First-principles data

Cu6ZnGa2 [C2/m, #12] / r2SCAN / unscreened Drude ħω_p: 8.38 eV / lowest of the three principal unscreened plasma energies: 7.54 eV / energy of the lowest-lying plasmon: 14.79 eV / negative of the ratio of the real to the imaginary part of the permittivity at 633 nm: 1.1 / solar absorptance of an opaque sample: 22 % / luminous transmittance T_lum for a 10 nm thin film: 32 %
CuCd2AlTe4 [Pmn21, #31] / r2SCAN+rVV10 / cell volume per atom: 31 A^3/atom
Ti3Nb3Bi2 [R32, #155] / r2SCAN / magnetization M: 0.2 μB/atom
ZrCo2P2 [P-3m1, #164], +3% uniaxial strain along [11-20], other dimensions held / HSE06 / lowest zone-centre optic mode frequency (negative when imaginary): 168.2 cm-1